DFT results

NaSrVF6 [P312]
functional: r2SCAN+U
V magnetic moment: 1.55 μB

BeP4Si2Zn [I-4], Al_Zn defect
functional: DFT-HSE06
(+1/0) charge transition level above the VBM: 1.92 eV
(+1/0) charge transition level below the CBM: 0.05 eV

AsFeMn2 [F-43m], uniaxial strain ε = -1% along [111]
functional: DFT-PBEsol
unit-cell parameter a: 5.628 angstrom
ρ: 8.965 g/cm³
mean nearest-neighbor separation: 2.413 angstrom
shortest center-to-vertex distance in the As coordination polyhedron: 2.410 angstrom
longest As–neighbour distance in the first coordination sphere: 2.446 angstrom
average strain perpendicular to the loading direction: 0.278 %

BaIn6O12Sr2 [P-6]
functional: DFT-r2SCAN
11 component of the elastic stiffness tensor in Voigt notation: 214 GPa
12 component of the elastic stiffness tensor in Voigt notation: 99.0 GPa
13 component of the elastic stiffness tensor in Voigt notation: 96.1 GPa
33 component of the elastic stiffness tensor in Voigt notation: 282 GPa
44 component of the elastic stiffness tensor in Voigt notation: 64.2 GPa

HfMgP2Ti2 [I4mm]
functional: DFT (LDA)
calculated VBM–CBM gap: 0.00 eV

C2SrTi2 [I4/mmm]
functional: DFT-r2SCAN
volume: 16.7 Å³ per atom

LuRbSe2 [R-3m]
functional: DFT-HSE06
ε_∞: 4.90
RI: 2.21
birefringence magnitude: 0.230
below-gap reflectance: 0.143
electronic polarizability volume: 15.6 Å³ per formula unit

NaCl-type BaO
functional: DFT-r2SCAN
average linear thermal expansion coefficient at 300 K: 15.2 ppm/°C
average linear CTE (300–1000 K): 15.7 ppm/°C
full-QHA average linear expansion coefficient α at 300 K: 16.7 ppm/°C
mode-averaged Grüneisen parameter ⟨γ⟩ at T = 300 K: 1.86
thermal pressure coefficient γ_V at 300 K: 3.4 MPa/K
volumetric expansion from zero-point vibrations relative to the static lattice: 0.50 % of volume
measured: linear thermal expansion coefficient 17.8 10⁻⁶/K (mean), Grüneisen parameter 1.56

Au2GeS4Sr [I222]
functional: r2SCAN+rVV10
K/G: 3.36
speed of sound (longitudinal): 2.88 km/s
shear wave velocity: 1.33 km/s
v_m: 1.50 km/s
characteristic Debye temperature Θ: 156 K
κ_L,min: 0.37 W/(m·K)

La4PSe3 [I4/mmm]
functional: r2SCAN+rVV10
5d-projected local density of states at the Fermi level per eV per lanthanum atom: 0.69
4f-projected local density of states at the Fermi level per eV per lanthanum atom: 0.15
3p-projected local density of states at the Fermi level per eV per phosphorus atom: 0.087
4p-projected local density of states at the Fermi level per eV per selenium atom: 0.055

K2YSbTe4 [P2/m]
functional: r2SCAN+rVV10 shifted to the HSE06 gap
long-wavelength index of refraction: 3.00
ε_∞: 9.00
refractive index at a wavelength of 589 nm: 3.97
birefringence Δn at long wavelengths: 0.392
optical anisotropy Δn (589 nm): 1.173
threshold energy for direct absorption of 1 per micrometer: 1.95 eV

HfS4Ti [P-3m1], +2.4% equibiaxial strain in (0001)
functional: r2SCAN0
calculated E_g (direct): 2.008 eV

Ca2Rh4Sb3Sc [P-4m2]
functional: DFT-r2SCAN
real part ε_1 of the complex permittivity for 633 nm light: 1.4
Im(ε) at 633 nm: 12

F8NpSn2 [C2/m]
functional: r2SCAN+rVV10
mean net atomic charge of Np from Bader analysis: 2.80 e
mean net atomic charge of Sn from Bader analysis: 1.68 e
mean net atomic charge of F from Bader analysis: -0.77 e

O3SrTi [P4mm], V_O defect, crystallographic site 1b, atomic coordinates (0.5, 0.5, 0.02)
functional: DD-RSH-CAM
remark: further charges may be stable; By its imaginary polar vibration the perfect crystal would distort at 0 K, and these numbers are for the undistorted form
(+2/+1) charge transition level above the VBM: 4.32 eV
(+2/+1) charge transition level below the CBM: 0.00 eV
(+1/0) charge transition level above the VBM: 4.32 eV
(+1/0) charge transition level below the CBM: 0.00 eV

ilmenite-type ZnSnO3 [R-3], V substituting for Zn, 12.5% V
functional: DFT-PBEsol
remark: doubtful: the moment doesn't fit the electron count, so bands are partly filled on this k-mesh
total spin moment m_s of the cell: 2.482 μB
maximum spin magnetic moment on a single atom: 1.859 μB

Ca2Cu3IrSn4 [P-4m2], 193Ir Mössbauer spectroscopy
functional: DFT-r2SCAN
Ir isomer shift relative to Ir metal: -0.22 mm/s

PRhS4 [P-1], electrons in the conduction band
functional: HSE06 + SOC
thermopower at 900 K for a doping level of 1e+18 cm⁻³: -741 μV K⁻¹
thermopower at 900 K for a doping level of 1e+19 cm⁻³: -542 μV K⁻¹
thermopower at 900 K for a doping level of 1e+20 cm⁻³: -346 μV K⁻¹
thermopower at 900 K for a doping level of 1e+21 cm⁻³: -163 μV K⁻¹

Cr5O14Sr5 [Cm]
functional: DFT-r2SCAN
formation energy from the elements: -2.72 eV atom⁻¹

FHOZn [Pmn2_1]
functional: DFT-r2SCAN
ε(0): 9.1

NaI [P63/mmc], (0001) surface
functional: DFT-r2SCAN
surface ionization potential: 6.43 eV
measured: NaI (Fm-3m): surface ionisation energy 7.26 eV (photoelectric threshold)

Ti4AuInN2 [P-6m2]
functional: DFT-r2SCAN
N(E_F): 0.55 per eV per atom

C11H15N5S [P-1]
functional: r2SCAN+rVV10
2p-projected electron count per C site in the occupied bands: 2.7
occupied C 2p band center relative to the valence band maximum: -5.34 eV
1s-projected electron count per H site in the occupied bands: 0.6
occupied H 1s band center relative to the valence band maximum: -5.84 eV
2p-projected electron count per N site in the occupied bands: 3.7
occupied N 2p band center relative to the valence band maximum: -4.15 eV

Hf4Ni7Ge6 [Im-3m]
functional: DFT-r2SCAN
5d-projected electron count per Hf site in the occupied bands: 3.2
Hf 5d-band center vs. E_F (occupied states): -3.14 eV
3d-projected electron count per Ni site in the occupied bands: 8.8
Ni 3d-band center vs. E_F (occupied states): -2.46 eV
4s-projected electron count per Ge site in the occupied bands: 1.4
Ge 4s-band center vs. E_F (occupied states): -9.65 eV